Calculations on NbRuPtZn in I-4m2 with r2SCAN yield a permittivity at 633 nm (ε1) of 11 and a permittivity at 633 nm (ε2) of 30. With r2SCAN, we obtain for Li2CaSi in Pmmn a permittivity at 633 nm (ε1) of 10 and a permittivity at 633 nm (ε2) of 20. With r2SCAN, we obtain for TaAu in P4/nmm a permittivity at 633 nm (ε1) of 3.1 and a permittivity at 633 nm (ε2) of 25. Calculations on La2Rh4Ge3As in P-4m2 with r2SCAN yield a permittivity at 633 nm (ε1) of 0.41 and a permittivity at 633 nm (ε2) of 12. Calculations on ScCoGa2 in Cmcm with r2SCAN yield a permittivity at 633 nm (ε1) of 1.1 and a permittivity at 633 nm (ε2) of 18. Calculations on Sr2NiPd4Ga3 in P-4m2 with r2SCAN yield a permittivity at 633 nm (ε1) of -10 and a permittivity at 633 nm (ε2) of 14. Calculations on TaTe2 in C2/m with r2SCAN+rVV10 yield a permittivity at 633 nm (ε1) of 9.9 and a permittivity at 633 nm (ε2) of 10. Calculations on Hf4NiGe in I422 with r2SCAN yield a permittivity at 633 nm (ε1) of -6.3 and a permittivity at 633 nm (ε2) of 15. With r2SCAN, we obtain for La3IrAl3Ge2 in P-62m a permittivity at 633 nm (ε1) of 11 and a permittivity at 633 nm (ε2) of 21. With r2SCAN, we obtain for Y6Rh2Al in Immm a permittivity at 633 nm (ε1) of -0.72 and a permittivity at 633 nm (ε2) of 19. With r2SCAN, we obtain for La2RhPt7P in Amm2 a permittivity at 633 nm (ε1) of -4.1 and a permittivity at 633 nm (ε2) of 26. Calculations on Ti2PtN in Cmcm with r2SCAN yield a permittivity at 633 nm (ε1) of 3.9 and a permittivity at 633 nm (ε2) of 24.